Computed values

| Compound | Symmetry | Method | Remark | Log moment slope with log volume | Hydrostatic bulk modulus [GPa] |
|---|---|---|---|---|---|
| DyZrSb | I4/mmm | r2SCAN+rVV10 | 4f moments left out | 12.5 | 85.0 |
| Ni5Pd3 | P4/mmm, no. 123 | DFT (r2SCAN) | - | 0.88 | 197 |
| orthorhombic copper niobate | - | DFT (r2SCAN) | - | 0.25 | 129 |
| Ca2InNi7P3 | I-4m2, no. 119 | DFT (r2SCAN) | - | 3.57 | 137 |
| FeHo6Sb2 | P-62m, no. 189 | r2SCAN+rVV10 | 4f moments left out | -0.07 | 65.3 |
| In3PdSc12 | P4/mmm, no. 123 | DFT (r2SCAN) | - | 0.38 | 68.0 |
| Au4MnZn3 | P4/mmm, no. 123 | DFT (r2SCAN) | - | 0.31 | 131 |
| ordered VSe0.5S1.5 | C2/m, no. 12 | r2SCAN+rVV10 | - | 0.61 | 32.1 |
| CoP2O7 | P-1 | r2SCAN+U | - | 1.53 | 74.7 |
| Co4Ni | I4/m | DFT (r2SCAN) | - | 0.53 | 213 |
| CoIrNiTi | Pmmm, no. 47 | DFT (r2SCAN) | - | 1.48 | 223 |
| InPY3 | Pnma, no. 62 | r2SCAN+rVV10 | - | 0.79 | 63.4 |
| MnOSb | P4/nmm, no. 129 | r2SCAN+rVV10 | - | 0.21 | 47.5 |
| AgCo4Zr | F-43m, no. 216 | DFT (r2SCAN) | - | 1.02 | 166 |
| CuGeSc2 | P21/m, no. 11 | DFT (r2SCAN) | - | 0.28 | 93.1 |
| O4VW | Pbcn, no. 60 | r2SCAN+U | - | 0.14 | 245 |